Calculated properties

According to PBE, Sb4Te2Se in R-3m, no. 166 has a net moment of 0.00 μB/formula unit. At the PBEsol level, barium iron telluride (BaFe2Te3) in Cmcm, no. 63 (remark: another spin order may be lower) shows a net moment of 6.67 μB/formula unit. At the r2SCAN level, rubidium cadmium palladium fluoride (Rb2CdPdF6) in Fm-3m, no. 225 shows a net moment of 0.00 μB/formula unit. According to AM05, Hf4MnCu in P4/mmm has a net moment of 0.47 μB/formula unit.